DFT results

r2SCAN run on tetragonal AlRh9V2 [P4/mmm] finished: real part of the relative permittivity at 633 nm = -17, optical dielectric constant (imaginary part, 633 nm) = 61
r2SCAN run on tetragonal Al2Rh2Sr [P4/nmm] finished: real part of the relative permittivity at 633 nm = -7.6, optical dielectric constant (imaginary part, 633 nm) = 18
r2SCAN run on trigonal ZnCu2Sc3 [P-3m1] finished: real part of the relative permittivity at 633 nm = -0.84, optical dielectric constant (imaginary part, 633 nm) = 9.3
r2SCAN run on hexagonal InCuTi [P63/mmc] finished: real part of the relative permittivity at 633 nm = 1.5, optical dielectric constant (imaginary part, 633 nm) = 18
r2SCAN run on In10GaSn4 [I4/m] finished: real part of the relative permittivity at 633 nm = -13, optical dielectric constant (imaginary part, 633 nm) = 19
r2SCAN run on tetragonal AlPt6Mo [P4/mmm] finished: real part of the relative permittivity at 633 nm = 9.1, optical dielectric constant (imaginary part, 633 nm) = 38
r2SCAN run on orthorhombic Ni2Ti4P3 [Amm2] finished: real part of the relative permittivity at 633 nm = 1.6, optical dielectric constant (imaginary part, 633 nm) = 19
r2SCAN run on SrCaPtAg [F-43m] finished: real part of the relative permittivity at 633 nm = -6.9, optical dielectric constant (imaginary part, 633 nm) = 16
r2SCAN run on monoclinic Au4AgHf [C2/m] finished: real part of the relative permittivity at 633 nm = 4.7, optical dielectric constant (imaginary part, 633 nm) = 13
r2SCAN run on orthorhombic Zn5RuTi6 [Cmmm] finished: real part of the relative permittivity at 633 nm = -0.69, optical dielectric constant (imaginary part, 633 nm) = 25
r2SCAN run on MgIn2Ga4 [Cmmm] finished: real part of the relative permittivity at 633 nm = -44, optical dielectric constant (imaginary part, 633 nm) = 25
r2SCAN run on monoclinic TlRuMgTh2 [P21/m] finished: real part of the relative permittivity at 633 nm = -2.8, optical dielectric constant (imaginary part, 633 nm) = 24
r2SCAN+rVV10 run on tetragonal ZnAgBaSb2 [I-4m2] finished: real part of the relative permittivity at 633 nm = 6.9, optical dielectric constant (imaginary part, 633 nm) = 11
r2SCAN run on orthorhombic Zn4Pd2Zr3 [Cccm] finished: real part of the relative permittivity at 633 nm = -11, optical dielectric constant (imaginary part, 633 nm) = 28
r2SCAN run on orthorhombic Pd2Mg4La [Cmmm] finished: real part of the relative permittivity at 633 nm = -13, optical dielectric constant (imaginary part, 633 nm) = 11
r2SCAN run on cubic Pb3Sr [Pm-3m] finished: real part of the relative permittivity at 633 nm = -26, optical dielectric constant (imaginary part, 633 nm) = 14